Calculated properties

crystal; space group; method; result
Rb2TlUTe4; P2/m, no. 10; r²SCAN+rVV10; U-projected spin moment magnitude from a calculation with spin-orbit coupling 1.84 Bohr magnetons
Sr3Co2WO9; C2/m, no. 12; r²SCAN+U; "Co-projected spin moment magnitude from a calculation with spin-orbit coupling 2.91 Bohr magnetons; O-projected spin moment magnitude from a calculation with spin-orbit coupling 0.08 Bohr magnetons; total spin moment (SOC included) 4.00 μB per formula unit"
V4WFe; P4/mmm, no. 123; r2SCAN; Fe-projected spin moment magnitude from a calculation with spin-orbit coupling 2.25 Bohr magnetons
Fe2PtAu; Pmmm, no. 47; r2SCAN; "Fe-projected spin moment magnitude from a calculation with spin-orbit coupling 3.21 Bohr magnetons; Pt-projected spin moment magnitude from a calculation with spin-orbit coupling 0.39 Bohr magnetons; total spin moment (SOC included) 6.68 μB per formula unit"
ytterbium selenite fluoride; P2_1/c, no. 14; r2SCAN; "Yb-projected spin moment magnitude from a calculation with spin-orbit coupling 0.87 Bohr magnetons; total spin moment (SOC included) 0.92 μB per formula unit"
RbNiPu2Se4; Cmcm, no. 63; r²SCAN+rVV10; "Ni-projected spin moment magnitude from a calculation with spin-orbit coupling 0.85 Bohr magnetons; Pu-projected spin moment magnitude from a calculation with spin-orbit coupling 4.63 Bohr magnetons"
VMoTe4; Cm; r²SCAN+rVV10; "V-projected spin moment magnitude from a calculation with spin-orbit coupling 0.71 Bohr magnetons; Mo-projected spin moment magnitude from a calculation with spin-orbit coupling 0.19 Bohr magnetons"
VCoRhIr; Pmmm, no. 47; r2SCAN; Co-projected spin moment magnitude from a calculation with spin-orbit coupling 1.56 Bohr magnetons
Eu2Ir2GeC; Immm; r2SCAN; "Eu-projected spin moment magnitude from a calculation with spin-orbit coupling 6.63 Bohr magnetons; total spin moment (SOC included) 13.78 μB per formula unit"
PuV4N4; I4/m; r2SCAN; Pu-projected spin moment magnitude from a calculation with spin-orbit coupling 4.03 Bohr magnetons
UFe5Sn; Pnma, no. 62; r2SCAN; "U-projected spin moment magnitude from a calculation with spin-orbit coupling 2.27 Bohr magnetons; Fe-projected spin moment magnitude from a calculation with spin-orbit coupling 2.67 Bohr magnetons; total spin moment (SOC included) 9.67 μB per formula unit"
Na2PaSnSe4; P2/m; r²SCAN+rVV10; "Pa-projected spin moment magnitude from a calculation with spin-orbit coupling 0.79 Bohr magnetons; total spin moment (SOC included) 0.94 μB per formula unit"
Cr2VI6; C2/m, no. 12; r²SCAN+U+rVV10; "Cr-projected spin moment magnitude from a calculation with spin-orbit coupling 3.77 Bohr magnetons; V-projected spin moment magnitude from a calculation with spin-orbit coupling 2.68 Bohr magnetons; total spin moment (SOC included) 11.01 μB per formula unit"
Cs4CaPu3O12; R-3, no. 148; r²SCAN+U; "Pu-projected spin moment magnitude from a calculation with spin-orbit coupling 1.79 Bohr magnetons; total spin moment (SOC included) 5.60 μB per formula unit"
Na2CaPuBr8; P2/m, no. 10; r²SCAN+rVV10; "Pu-projected spin moment magnitude from a calculation with spin-orbit coupling 3.83 Bohr magnetons; total spin moment (SOC included) 3.86 μB per formula unit"
Na3RhPu3S8; R-3m, no. 166; r2SCAN; "Pu-projected spin moment magnitude from a calculation with spin-orbit coupling 4.32 Bohr magnetons; total spin moment (SOC included) 13.57 μB per formula unit"
Ti2Pt2GaAl; P-6m2, no. 187; r2SCAN; Ti-projected spin moment magnitude from a calculation with spin-orbit coupling 0.43 Bohr magnetons
CuPdTeO6; C2/c, no. 15; r2SCAN; Cu-projected spin moment magnitude from a calculation with spin-orbit coupling 0.69 Bohr magnetons
TaFe2Pd9; P4/mmm, no. 123; r2SCAN; Fe-projected spin moment magnitude from a calculation with spin-orbit coupling 3.63 Bohr magnetons
Ba4MnTaO8; Cmmm, no. 65; r²SCAN+U; Mn-projected spin moment magnitude from a calculation with spin-orbit coupling 3.39 Bohr magnetons
RhPuF6; R-3, no. 148; r2SCAN; "Pu-projected spin moment magnitude from a calculation with spin-orbit coupling 4.16 Bohr magnetons; total spin moment (SOC included) 4.86 μB per formula unit"
Li4CrNbW2O12; P1, no. 1; r²SCAN+U; Cr-projected spin moment magnitude from a calculation with spin-orbit coupling 2.39 Bohr magnetons
Ti2MnFeIr2Ga2; P-4m2, no. 115; r2SCAN; "Mn-projected spin moment magnitude from a calculation with spin-orbit coupling 3.64 Bohr magnetons; total spin moment (SOC included) 3.13 μB per formula unit"
V3FePt12; P4/mmm, no. 123; r2SCAN; "Fe-projected spin moment magnitude from a calculation with spin-orbit coupling 3.60 Bohr magnetons; total spin moment (SOC included) 8.98 μB per formula unit"